| Crystal | Symmetry | Method | Remark | Result |
|---|---|---|---|---|
| ZnIn₂SiO₆ | R3 | MACE-MPA-0+D3(BJ) (machine-learned potential) | - | unit-cell volume (hexagonal axes, 30 atoms) 323.0 Å³; volume per atom 10.77 Å³ |
| BaBi₂O₄ | R-3m | r²SCAN+rVV10 | - | unit cell volume (hexagonal axes, Z = 3) 424.8 Å³; volume per atom 20.23 Å³ |
| Ga3Al2P3As2 | Imm2 | PBEsol | - | volume of the conventional unit cell 424.3 Å³; number of formula units Z 2 |
| Fe₁₂P₅ | R32 | r²SCAN | - | unit cell volume (hexagonal axes) 571.7 Å³; number of formula units Z 3; volume per atom 11.21 Å³ |
| ZrNbWAl₉ | Fmm2 | PBEsol | - | unit cell volume 756.8 Å³; number of atoms in the cell 48 |
| MgCdZn4O6 | Cmmm | r²SCAN | - | cell volume 249.2 Å³; number of formula units Z 2 |
| YMn₂Si₂ | Fmmm | PBEsol | - | cell volume V (20 atoms) 302.3 Å³ |
| Nb₂Mn₃Zn | P6₃/mmc | r²SCAN | - | unit cell volume (12 atoms) 178.1 Å³ |
| Ta₃Nb₅Au₂ | Amm2 | HSE06 | - | unit-cell volume 354.4 Å³; number of atoms in the cell 20; volume per atom 17.72 Å³ |
| PbAl₂C₂ | P-3m1 | r²SCAN | - | cell volume (Z = 1) 71.56 Å³; volume per atom 14.31 Å³ |
| Y₃Ru₂Pb | P4/mmm | LDA | - | unit-cell volume 126.9 Å³; number of formula units Z 1; volume per atom 21.15 Å³ |
| NaLiTiCoO4 | Cm | PET-OMat-S (machine-learned potential) | - | conventional cell volume (16 atoms) 164.6 Å³ |
| SrScCu₁₀ | Pmmm | r²SCAN | - | cell volume 175.8 Å³; number of atoms in the cell 12 |
| Li₃AgSc₈Ni₄ | I4/mmm | PBEsol | - | volume of the conventional unit cell (32 atoms) 565.9 Å³ |
| CrRh | Cmmm | MACE-MPA-0 (machine-learned potential) | - | unit-cell volume 104.7 Å³; number of formula units Z 4 |
| TiCo | Pm-3m | PBEsol | - | unit cell volume (Z = 1) 25.33 Å³; volume per atom 12.66 Å³ |
| triuranium silicide (U₃Si) | I4/mmm | PBEsol | - | conventional cell volume (16 atoms) 294.2 Å³ |
| Sr₃GaP₃ | Cmce | r²SCAN+rVV10 | - | unit-cell volume 1481 Å³; number of atoms in the cell 56 |
| PdCuGe24Si32P6 | P1 | r²SCAN | - | unit cell volume (Z = 1) 1327 Å³ |
| lead manganite (PbMnO₃) | Pnma | r²SCAN+U | - | volume of the conventional unit cell 263.0 Å³; number of atoms in the cell 20 |
| KNaAu2Te2 | Amm2 | MACE-MPA-0+D3(BJ) (machine-learned potential) | doubtful: it relaxed to a cell whose proportions differ from the given one's by over 8% | unit-cell volume 367.8 Å³; number of formula units Z 2 |
| Cs₂SbBr₅ | I4mm | r²SCAN+rVV10 | - | conventional cell volume (Z = 2) 625.9 Å³ |
| Cs₃Cu₄O₈ | P-1 | r²SCAN | - | conventional cell volume (15 atoms) 281.2 Å³ |
| zinc-blende BeSe | F-43m | SCAN | - | unit cell volume 136.9 Å³; number of formula units Z 4 |